Simulation summary

Task: estimate the PBE result for NiSiP (space group P213, cubic).
Answer: mass density 4.61 g/cm3, energy relative to the most stable decomposition products 213 meV/atom, cohesive energy per atom 4.45 eV per atom and density of states at the Fermi energy 0.61 per eV per atom

Q: What does r2SCAN give for CsLi2Bi (space group R-3m, rhombohedral)?
A: The mass density is 4.29 g/cm3, the energy relative to the most stable decomposition products is -20 meV/atom and the cohesive energy per atom is 2.15 eV per atom.

Task: estimate the r2SCAN result for Pd15Tl3Bi2 (space group P4/mmm, tetragonal).
Answer: mass density 12.98 g/cm3, energy relative to the most stable decomposition products 24 meV/atom, cohesive energy per atom 3.85 eV per atom and density of states at the Fermi energy 0.49 per eV per atom

In the lab, KPF6 (phase not stated) shows a density of 2.591 g/cm³.
Task: estimate the r2SCAN result for potassium hexafluorophosphate (KPF6) (space group R-3, rhombohedral).
Answer: mass density 2.95 g/cm3, energy relative to the most stable decomposition products -194 meV/atom and cohesive energy per atom 4.21 eV per atom

Q: What does r2SCAN give for CuGaSnS4 (space group Imma)?
A: The mass density is 4.67 g/cm3, the energy relative to the most stable decomposition products is 48 meV/atom and the cohesive energy per atom is 3.69 eV per atom.

Q: What does PBE give for Cs3TlIn2 (space group C2/m, monoclinic)?
A: The mass density is 4.53 g/cm3, the energy relative to the most stable decomposition products is 18 meV/atom and the cohesive energy per atom is 1.59 eV per atom.

Q: What does r2SCAN give for Bi2OCl2F2 (space group C2/m, monoclinic)?
A: The mass density is 6.44 g/cm3, the energy relative to the most stable decomposition products is 36 meV/atom and the cohesive energy per atom is 3.46 eV per atom.

Experiment gives Rb2S (Fm-3m) a density of 2.91 g/cm³ (293 K) and a cohesive energy of 2.75 eV per atom (heats of formation).
Q: What does r2SCAN+rVV10 give for antifluorite rubidium sulfide?
A: The mass density is 2.95 g/cm3, the energy relative to the most stable decomposition products is -423 meV/atom and the cohesive energy per atom is 2.81 eV per atom.

Q: What does r2SCAN+rVV10 give for PbMgTi2O6 (space group R-3, rhombohedral)?
A: The mass density is 5.50 g/cm3, the energy relative to the most stable decomposition products is 38 meV/atom and the cohesive energy per atom is 6.09 eV per atom.

Task: estimate the r2SCAN result for PaTiTc2 (space group Fm-3m, cubic).
Answer: mass density 11.34 g/cm3, cohesive energy per atom 6.26 eV per atom and density of states at the Fermi energy 0.92 per eV per atom

Task: estimate the r2SCAN result for LuNi2Be3 (space group P6/mmm, hexagonal).
Answer: mass density 7.55 g/cm3, energy relative to the most stable decomposition products -7 meV/atom, cohesive energy per atom 4.55 eV per atom and density of states at the Fermi energy 0.46 per eV per atom

In the lab, Mo3Al8 (C2/m) shows a density of 5.049 g/cm³ (monoclinic, phase stable above 1403 K, X-ray).
Q: What does r2SCAN give for Mo3Al8 (space group C2/m, monoclinic)?
A: The mass density is 5.10 g/cm3, the energy relative to the most stable decomposition products is -22 meV/atom, the cohesive energy per atom is 4.52 eV per atom and the density of states at the Fermi energy is 0.04 per eV per atom.

Task: estimate the r2SCAN+rVV10 result for Na2AgGdBr6 (space group C2).
Answer: mass density 4.44 g/cm3, energy relative to the most stable decomposition products 21 meV/atom and cohesive energy per atom 3.50 eV per atom

Task: estimate the r2SCAN result for BaPd2As2 (space group P4/mmm).
Answer: mass density 7.45 g/cm3, energy relative to the most stable decomposition products -17 meV/atom, cohesive energy per atom 4.05 eV per atom and density of states at the Fermi energy 0.25 per eV per atom

Q: What does r2SCAN+rVV10 give for Rb2MoBr6 (space group I4/mmm, tetragonal)?
A: The mass density is 4.37 g/cm3, the energy relative to the most stable decomposition products is -48 meV/atom and the cohesive energy per atom is 3.17 eV per atom.

Q: What does r2SCAN+rVV10 give for KSeS (space group I-42d, tetragonal)?
A: The mass density is 2.84 g/cm3, the energy relative to the most stable decomposition products is 16 meV/atom and the cohesive energy per atom is 3.03 eV per atom.